Task: estimate the DD-RSH-CAM result for interstitial H in α-AgSbS2 (space group C2/c).
Answer: (+1/-1) transition level above the valence band 1.58 eV and (+1/-1) transition level below the conduction band 0.73 eV

Task: estimate the PBE0 result for Al(Zr)-La(Hf) in HfZrO4 (space group Pc) (an ordered alloy) (remark: the host may rearrange around Al_Zr–La_Hf(+1); the host may rearrange around Al_Zr–La_Hf(0)).
Answer: (+1/0) donor level above the valence band 0.97 eV